Computed values

formula	symmetry	method	result
WNbSi<sub>2</sub>	Pmc2<sub>1</sub>	r²SCAN	cell volume 117.9 Å³; number of formula units Z 2; volume per atom 14.73 Å³
InS (indium(II) sulfide)	P-6m2	PET-MAD-S 1.6+D3(BJ) (machine-learned potential)	cell volume (8 atoms) 209.8 Å³